Calculated properties

[r2SCAN+U] Na₂UO₂(BO₃) (Cmcm, No. 63): specific heat at constant volume at 298 K = 0.447 J/(g K)
[r2SCAN meta-GGA] AlSnO₃ (P3̄1m, No. 162): specific heat at constant volume at 298 K = 0.453 J/(g K)
[r2SCAN meta-GGA] Li₄GeS₄ (Pnma, No. 62): specific heat at constant volume at 298 K = 0.849 J/(g K)
[r2SCAN meta-GGA] La₂O(CN₂)₂ (C2/c, No. 15): specific heat at constant volume at 298 K = 0.422 J/(g K)